{"compound": "BaCd3O4", "space_group": "Pm-3m", "method": "r²SCAN", "remark": "doubtful: it includes the strain energy of another functional's geometry", "E_mix (ref. CdO and BaO, both Fm-3m) [meV atom⁻¹]": 190.1}
{"compound": "sodium thallium oxide (NaTlO2)", "space_group": "R-3m, No. 166", "method": "PET-MAD-S 1.6 (machine-learned potential)", "mean atomic volume [Å³ per atom]": 13.4}
{"compound": "ordered K2Te0.75Se0.25", "space_group": "Pm-3m, No. 221", "method": "PET-OMAD-S (machine-learned potential)", "VRH shear modulus G [GPa]": 7.32, "Young's modulus (Voigt–Reuss–Hill average) [GPa]": 18.86, "highest Γ-point phonon frequency of the simulation cell [1/cm]": 139.8, "E_mix (ref. K2Te and K2Se, both Fm-3m) [meV atom⁻¹]": 4.753, "VRH Poisson's ratio": 0.288, "polycrystalline longitudinal sound velocity [km/s]": 3.111}
{"compound": "antifluorite K2O", "space_group": "Fm-3m, No. 225", "method": "r2SCAN+rVV10", "density [g/cm^3]": 2.48, "atomization energy per atom [eV/atom]": 2.78, "experiment": "density 2.32 g/cm³ (cubic, 293 K, listed as specific gravity), cohesive energy 2.73 eV per atom (atomization enthalpy at 298 K, from measured heats, thermochemical cycle)"}
{"compound": "RbMn2HTe2", "space_group": "P4/mmm, No. 123", "method": "r2SCAN+rVV10", "K0 [GPa]": 32}
{"compound": "ordered AlP0.5As0.5", "space_group": "R-3m, No. 166", "method": "MACE-MPA-0 (machine-learned potential)", "mean atomic volume [Å³ per atom]": 17.2}
{"compound": "vanadium oxide (V2O5)", "space_group": "Fdd2, No. 43", "method": "r²SCAN", "ΔHf [eV/atom]": -2.43, "experiment": "V2O5 (Pmmn): formation enthalpy -1600 kJ/mol (298 K)"}
{"compound": "GeO", "system": "two-dimensional (2D) nanosheet", "method": "MACE-MPA-0 (machine-learned potential)", "average in-plane Young's modulus of the sheet [N/m]": 32.73}
{"compound": "γ-Si3N4", "space_group": "Fd-3m", "method": "GGA-PBE", "remark": "doubtful", "total-energy difference E − E_P31c [meV atom⁻¹]": 147.0}
{"compound": "Al4PAsSb2", "space_group": "R3m, No. 160", "system": "neutral As vacancy (V_As), 32-atom host supercell", "method": "PBEsol+D3", "calculated gap between the highest occupied and lowest unoccupied levels [eV]": 0.000}
{"compound": "β-PdCu", "system": "-2.4% equibiaxial strain in (001)", "method": "SevenNet-0 (machine-learned potential)", "lowest optical phonon frequency at Γ (imaginary shown as negative) [1/cm]": 189.0}
{"compound": "BaZnOSe", "space_group": "P63mc, No. 186", "method": "r²SCAN", "ΔHf [eV/atom]": -1.97}